Simulation summary

crystal	space group	case	functional	result
Pd3Se	Cmcm	-	DFT (r2SCAN)	energy above the hull (EAH) 71 meV atom⁻¹; cohesion energy 3.85 eV/atom; electronic density of states at the Fermi level N(EF) 0.47 per eV per atom; bare linear specific-heat coefficient γb 4.48 mJ/(mol K²); density 10.34 g/cm^3
Y5P4O	I4	-	DFT (r2SCAN)	energy above the hull (EAH) 80 meV atom⁻¹; cohesion energy 5.76 eV/atom; electronic density of states at the Fermi level N(EF) 0.19 per eV per atom; bare linear specific-heat coefficient γb 4.4 mJ/(mol K²); density 4.53 g/cm^3
Zr2VTe6	C2/m	sheet, 2 layers	PBEsol+DMFT	Sommerfeld constant 62.091 mJ/(mol K²)
Zr2O9As2	C2/m	-	DFT (r2SCAN)	isochoric heat capacity CV at T = 50 K 38 J/(mol K); isochoric heat capacity CV at T = 100 K 101 J/(mol K); isochoric heat capacity CV at T = 200 K 187 J/(mol K); isochoric heat capacity CV at T = 298 K 235 J/(mol K); isochoric heat capacity CV at T = 600 K 292 J/(mol K); isochoric heat capacity CV at T = 1000 K 312 J/(mol K)
Bi2Pd4Ca3As2	P-3m1	-	DFT (r2SCAN)	energy above the hull (EAH) 76 meV atom⁻¹; cohesion energy 3.77 eV/atom; electronic density of states at the Fermi level N(EF) 0.26 per eV per atom; bare linear specific-heat coefficient γb 6.7 mJ/(mol K²); density 7.67 g/cm^3; DFT+SOC formation energy -0.766 eV/atom
V2Pd8Ge	Immm	-	DFT (r2SCAN)	energy above the hull (EAH) 62 meV atom⁻¹; cohesion energy 4.47 eV/atom; electronic density of states at the Fermi level N(EF) 0.67 per eV per atom; bare linear specific-heat coefficient γb 17.4 mJ/(mol K²); density 10.26 g/cm^3
CuAu-I ordered GaInAs2	P-4m2	-	r²SCAN+rVV10, harmonic	upper edge divided by lower edge of the lowest-frequency gap in the r2SCAN phonon spectrum (set to 1 without a gap) 1; zero-point energy (ZPE) calculated with r2SCAN 30.3 meV atom⁻¹; vibrational contribution to the entropy at 298 K using the r²SCAN functional 141.6 J/(mol K)
Dy2Si2O7	P-1	-	r²SCAN, harmonic	vibrational contribution to the entropy at 298 K using the r²SCAN functional 194 J/(mol K); highest zone-centre mode frequency from r²SCAN, neglecting LO–TO splitting 1043 cm-1; frequency of the most unstable phonon mode from r2SCAN (negative, or 0 if all modes are stable) 0 cm-1; lowest zone-centre optical mode frequency calculated with r2SCAN (negative if imaginary) 42 cm-1; avg. phonon freq. (DFT, r2SCAN) 448 cm-1; zero-point energy (ZPE) calculated with r2SCAN 83.3 meV atom⁻¹
V2HfSnS8	P2/m	in the SnHfNb2S8 lattice	PBEsol+DMFT	Sommerfeld constant 73.01 mJ/(mol K²)
Nb2TaTiC4	P2/m	-	DFT (r2SCAN)	energy above the hull (EAH) 6 meV atom⁻¹; cohesion energy 7.76 eV/atom; electronic density of states at the Fermi level N(EF) 0.34 per eV per atom; bare linear specific-heat coefficient γb 6.40 mJ/(mol K²); density 8.77 g/cm^3; DFT+SOC formation energy -0.767 eV/atom
Zr3ScY2N6	C2/m	-	DFT (r2SCAN)	energy above the hull (EAH) 21 meV atom⁻¹; cohesion energy 6.84 eV/atom; electronic density of states at the Fermi level N(EF) 0.24 per eV per atom; bare linear specific-heat coefficient γb 7.0 mJ/(mol K²); density 6.33 g/cm^3
Ba2AuZrS5	Cmc21	-	r²SCAN+rVV10	energy above the hull (EAH) 86 meV atom⁻¹; cohesion energy 4.99 eV/atom; electronic density of states at the Fermi level N(EF) 0.16 per eV per atom; bare linear specific-heat coefficient γb 3.33 mJ/(mol K²); density 5.33 g/cm^3; DFT+SOC formation energy -1.698 eV/atom